Task: estimate the r²SCAN result for BO<sub>3</sub>Tl<sub>3</sub> (P6<sub>3</sub>/m).
Answer: formation energy relative to the convex hull 0.0 meV/atom, atomization energy per atom 4.45 eV per atom, density 7.94 g/cm3 and SOC-corrected formation energy -1.396 eV per atom

Task: estimate the r2SCAN+U result for the chromium tin vanadium oxide CrSnVO<sub>6</sub> (P4<sub>2</sub>nm).
Answer: 11 component of the elastic stiffness tensor in Voigt notation 271 GPa, 12 component of the elastic stiffness tensor in Voigt notation 195 GPa, 13 component of the elastic stiffness tensor in Voigt notation 154 GPa, 33 component of the elastic stiffness tensor in Voigt notation 462 GPa, 44 component of the elastic stiffness tensor in Voigt notation 110 GPa and 66 component of the elastic stiffness tensor in Voigt notation 219 GPa

Task: estimate the DFT-LDA result for intermetallic WNb (P2<sub>1</sub>/m).
Answer: density of states within about 0.2 eV of the Fermi energy 0.659 states/eV per atom and mean magnitude of the group velocity on the Fermi surface 6.230 10⁵ m/s

Q: What does rVV10 give for triclinic C₁₂H₁₂Br₂Cl₂AuN₂ (P-1, #2)?
A: The E<sub>f</sub> is -0.16 eV per atom.